r²SCAN+U predicts that Fe1 Na2 O8 Ra1 V2 (C2/m) has an opposite-spin valence band edge below the VBM of 1.71 eV and an onset of opposite-spin states above the bottom of the conduction band of 0.20 eV.
r²SCAN+U+rVV10 predicts that MnZrF6 (C2/m) has an opposite-spin valence band edge below the VBM of 2.85 eV and an onset of opposite-spin states above the bottom of the conduction band of 0.06 eV.